Simulation summary

According to DFT (r2SCAN), V2Ni8B (Immm) has a magnon bandwidth of 80 meV.